DFT results

- C8H8N2Br2 (space group C2/m): r²SCAN+rVV10 C 2p electron count per atom (filled states) 2.8, mean energy of the filled carbon 2p states measured from the valence band edge -4.25 eV, H 1s electron count per atom (filled states) 0.7, mean energy of the filled hydrogen 1s states measured from the valence band edge -4.42 eV, N 2p electron count per atom (filled states) 3.5, mean energy of the filled nitrogen 2p states measured from the valence band edge -2.43 eV